Computed values

Calculations on the (331) facet of cubic thorium diselenide [Fm-3m, #225] with r²SCAN+rVV10 yield a surface energy γ of 0.67 J m⁻².
With BLYP, we obtain for the (100) facet of tetragonal KMgBi [P4/nmm, #129] (12.2 Å film) a surface energy γ of 0.32 J m⁻².
With PET-OMAD-S+D3(BJ) (machine-learned potential), we obtain for the (001) facet of cubic strontium disilicide (6.5 Å film) a surface energy γ of 1.16 J m⁻².
In the lab, MgO (Fm-3m) shows a surface energy of 1.2 J/m² (298 K). With rigid-ion Morse (force field), we obtain for the (110) surface of MgO [F-43m] (9.6 Å film) a surface energy γ of 1.28 J m⁻².